Calculated properties

With DFT (r2SCAN), we obtain for Li8SnSi in R-3m a total spin moment of 0.00 μB per formula unit.

With DFT-PBEsol, we obtain for Heusler MnFe2Si (remark: other calculations of this phase find no net moment) a magnetic moment per formula unit of 3.00 μB.

With DFT (r2SCAN), we obtain for Ti8CN7 in Fm-3m a total spin moment per formula unit of 0.00 μB.

Calculations on NaCl-type thulium antimonide with WC (remark: other calculations of this phase find no net moment) yield a total magnetic moment per formula unit of 1.51 Bohr magnetons.

With r2SCAN+rVV10, we obtain for U2H2BrCl3 in P3m1, No. 156 a magnetic moment per formula unit of 0.00 μB.

Calculations on Os2TiGe in Fm-3m, No. 225 with DFT (r2SCAN) yield a total spin moment per formula unit of 0.00 μB.

With DFT (r2SCAN), we obtain for CaPt3S4 in Pm-3n, No. 223 a magnetic moment of 0.00 μB per formula unit.

Calculations on RhCo2NiAg2 in P1, No. 1 with hybrid DFT (HSE06) (remark: another spin order may be lower) yield a total magnetic moment of 5.85 μB per formula unit.

With r2SCAN+rVV10, we obtain for Rb2MgSiS4 in F222 a net moment of 0.00 μB/formula unit.

With r2SCAN+U, we obtain for Cu8ZnCoTa6O24 in R3, No. 146 a net moment of 0.00 μB/formula unit.

With r2SCAN+rVV10, we obtain for Cs2KAgO2 in Pnnm, No. 58 a total magnetic moment of 0.00 μB per formula unit.

With DFT (r2SCAN), we obtain for ThRuGe2 in Cmcm, No. 63 a total magnetic moment per formula unit of 0.00 μB.